With DFT (PBE), we obtain for W5GeSi9 (space group Fmm2) a volume of the unit cell of 831.2 Å³, a number of formula units Z of 4 and a volume per atom of 13.85 Å³.

Calculations on monoclinic Sr16RuV7O32 (space group C2/m, #12) with r2SCAN+U yield a conventional cell volume of 1490 Å³, a number of formula units Z of 2 and a volume per atom of 13.30 Å³.

Calculations on cubic ScRhPo (space group F-43m, #216) with DFT (r2SCAN) yield a volume of the unit cell (Z = 4) of 264.8 Å³.

With TM, we obtain for hexagonal Rb2NbVS4 (space group P-6m2, #187) a unit cell volume of 160.7 Å³ and a number of atoms in the cell of 8.

With DFT (PBE), we obtain for orthorhombic ScVBC (space group Pmmn, #59) a unit cell volume of 183.2 Å³ and a number of formula units Z of 4.

With rigid-ion Morse (force field), we obtain for orthorhombic ZrSnO4 (space group Pmn2_1, #31) a volume of the unit cell (Z = 2) of 148.7 Å³.

Calculations on tetragonal TaCo3 (space group I4/mmm, #139) with DFT (PBEsol) yield a volume of the conventional unit cell (16 atoms) of 185.8 Å³.

Calculations on cubic La2AgPb (space group Fm-3m, #225) with r2SCAN+rVV10 yield a unit cell volume of 476.1 Å³ and a number of atoms in the cell of 16.

Calculations on trigonal LuAgSe2 (space group P-3m1, #164) with DFT (r2SCAN) yield a volume of the unit cell of 93.32 Å³ and a number of formula units Z of 1.

Calculations on tetragonal aluminum (space group I4/mmm, #139) with PET-OMAD-S (machine-learned potential) yield a volume of the unit cell of 33.39 Å³ and a number of atoms in the cell of 2.

Calculations on CdCr2TiO6 (space group R3) with DFT (r2SCAN) yield a unit-cell volume (hexagonal axes) of 316.7 Å³, a number of formula units Z of 3 and a volume per atom of 10.56 Å³.

With DFT (PBEsol), we obtain for tetragonal GaBN2 (space group P-4m2, #115) a volume of the conventional unit cell of 33.46 Å³ and a number of atoms in the cell of 4.

With DFT (r2SCAN), we obtain for cubic IrAl2 (space group Fm-3m, #225) a unit cell volume (Z = 4) of 200.3 Å³.

Calculations on monoclinic Li3AcAsP (space group C2/m, #12) with r2SCAN+D3(BJ)-ATM yield a unit cell volume of 467.0 Å³ and a number of atoms in the cell of 24.

Calculations on tetragonal LiBe2AlS4 (space group I-4, #82) with DFT (r2SCAN) yield a unit-cell volume (16 atoms) of 266.6 Å³.

Calculations on orthorhombic SrGeSe2 (space group Pmc2_1, #26) with r2SCAN+rVV10 yield a cell volume V of 206.9 Å³ and a number of formula units Z of 2.

With r2SCAN+U, we obtain for tetragonal SrYFeO4 (space group P4/nmm, #129) a volume of the conventional unit cell (Z = 2) of 180.6 Å³ and a volume per atom of 12.90 Å³.

Calculations on InGa4Sb5 (space group I-4m2) with PET-OMAD-S+D3(BJ) (machine-learned potential) yield a volume of the unit cell of 572.3 Å³, a number of atoms in the cell of 20 and a volume per atom of 28.61 Å³.

Calculations on tetragonal MgZr4Cu (space group P4/mmm, #123) with r2SCAN+SOC yield a cell volume V (Z = 1) of 127.8 Å³.

Calculations on orthorhombic CaFeOSe (space group Pnma, #62) with r2SCANh yield a cell volume of 302.4 Å³ and a number of formula units Z of 4.

Calculations on calcium oxide with AM05 yield a cell volume V (8 atoms) of 110.0 Å³.

With r2SCAN+D3(BJ), we obtain for trigonal HfPt3S8 (space group P-3m1, #164) a unit cell volume (Z = 1) of 233.8 Å³ and a volume per atom of 19.48 Å³.

With DFT (LDA), we obtain for AgIrS2 (space group R3m) a unit cell volume (hexagonal axes) of 198.0 Å³ and a number of atoms in the cell of 12.

With r2SCAN+rVV10, we obtain for orthorhombic hydrogen fluoride (space group Cmcm, #63) a unit cell volume of 66.40 Å³ and a number of formula units Z of 4.